Simulation summary

double perovskite Cs₂NaFeCl₆ [No. 225] / hybrid DFT (HSE06) / volume of the unit cell: 1140 Å³ / number of atoms in the cell: 40 / volume per atom: 28.51 Å³
TaTi₃C₂ [No. 6] / PET-OMat-S (machine-learned potential) / volume of the unit cell: 80.78 Å³ / number of atoms in the cell: 6
Sc₄Si [No. 57] / DFT (r2SCAN) / volume of the unit cell: 455.4 Å³ / number of atoms in the cell: 20
ZrGeSb [No. 129] / DFT (r2SCAN) / volume of the unit cell (Z = 2): 127.2 Å³ / volume per atom: 21.19 Å³
K₄FeTe₃ [No. 36] / DFT (r2SCAN) / volume of the unit cell (32 atoms): 1160 Å³
hexagonal WC [No. 187] / PET-OMATPES (a learned potential that was trained on r²SCAN), at its own relaxed structure and not DFT's / volume of the unit cell (2 atoms): 20.92 Å³ / volume per atom: 10.46 Å³
Ba₂CaMg₉ [No. 166] / DFT (r2SCAN) / volume of the unit cell (hexagonal axes, 36 atoms): 1092 Å³
Cs₃Cl₂Br [No. 164] / DFT (r2SCAN) / volume of the unit cell (Z = 1): 269.0 Å³ / volume per atom: 44.83 Å³
chalcopyrite InGaP₂ / DFT (r2SCAN) / volume of the unit cell: 365.3 Å³ / number of atoms in the cell: 16
Y₂SnGe [No. 11] / DFT (r2SCAN) / volume of the unit cell (8 atoms): 201.3 Å³
Pt3RhO5 [Pm] / DFT (r2SCAN) / volume of the unit cell (36 atoms): 446.0 Å³
Zn₃Ag₅ [No. 38] / DFT (r2SCAN) / volume of the unit cell (16 atoms): 256.9 Å³